First-principles data

In the lab, unstrained Cu (Fm-3m) shows an electron–phonon coupling constant of 0.08 (femtosecond pump-probe reflectivity). In the lab, unstrained Cu (fcc, Fm-3m) shows a resistivity of 1.69 μΩ cm and a resistivity of 1.7 μΩ cm (bulk). Calculations on Cu (space group Fm-3m) (+1.6% biaxial strain in the (001) plane, other dimensions held) with r2SCAN yield a basal-plane ρ$_{e}$-ph at 300 K of 1.871 μΩ-cm, a c-axis ρ$_{e}$-ph at 300 K of 1.880 μΩ-cm, a λ$_{e}$-ph of 0.135 and an electron mean free path λ (300 K) of 36.98 nm.

Calculations on ordered Sn$_{0.75}$Si$_{0.25}$O$_{2}$ (space group Immm) with PBE yield a formation energy per atom of -1.73 eV/atom.

Calculations on Mn$_{2}$BiLaO$_{6}$ (space group Cc) (double counting: following, kelvin: 600) with PBEsol+DMFT at 600 K, paramagnetic yield an E$_{g}$ (DMFT, paramagnetic) of 0.2 eV, a largest persistent on-site moment along one axis in the paramagnetic DMFT solution of 3.9 μ_B and a largest equal-time local moment ⟨m_z²⟩^(1/2) from dynamical mean-field theory (DMFT) of 4.01 μ_B.

With r2SCAN, we obtain for AlInTeO$_{6}$ (space group P312) an electron density-of-states effective mass of 0.292 m₀, a smallest principal value of the conduction-band effective mass tensor of 0.291 m₀, a maximum directional electron effective mass of 0.312 m₀, an energy separation to the next conduction band at the CBM of 4.50 eV, a hole DOS mass of 21.739 m₀ and an effective hole mass m$_{h}$* along the direction of smallest mass of 2.105 m₀.

With r2SCAN, we obtain for full-Heusler TiRu$_{2}$Ge a formation energy per atom of -0.76 eV/atom.

Calculations on K$_{2}$P$_{3}$ (space group Fddd) with DD-RSH-CAM yield a theoretical excess of the smallest direct bandgap over the fundamental bandgap at the DD-RSH-CAM level of 0.00 eV.

Calculations on NaLiSrFeN2 (space group P-4n2) with r2SCAN yield a cell volume per atom of 16.8 Å^3/atom.

With the RPA on the volume (on PBEsol's orbitals), we obtain for Mg$_{3}$TeSe$_{2}$ (space group Imm2) a volume in the random-phase approximation of 28.31 Å^3/atom.